{"formula": "CaAlNpO₆", "sg": "P3̄1c, No. 163", "xc": "r2SCAN", "nearest-neighbour Al–O distance [angstrom]": 1.91, "nearest-neighbour Np–O distance [angstrom]": 2.01, "nearest-neighbour Ca–O distance [angstrom]": 2.38}
{"formula": "NbMoCu₆", "sg": "P4/mmm, No. 123", "xc": "HSE06", "lowest zone-center optical phonon frequency (negative if imaginary) [cm^-1]": 49.25}
{"formula": "MgPdZn3", "sg": "P21/m", "xc": "r2SCAN", "plasma energy [eV]": 4.99, "√⟨v_F²⟩ [×10⁵ m/s]": 7.99, "ρλ [×10⁻¹⁶ Ω m²]": 16.7, "lowest plasma frequency ωp [eV]": 4.11, "Drude plasma energy (maximum over directions) [eV]": 5.64, "electrical resistivity times electron mean free path (ρ·λ) for transport along the best axis [×10⁻¹⁶ Ω m²]": 13.9}
{"formula": "Sr₂NiRhO₆", "sg": "I4/m, No. 87", "case": "at 300 K", "xc": "r²SCAN+U", "κL along a in a single 100 nm grain [W/(m K)]": 1.9, "phonon thermal conductivity in the b direction inside one 100 nm grain [W/(m K)]": 1.9, "intragrain lattice thermal conductivity along c for a grain size of 100 nm [W/(m K)]": 2.3}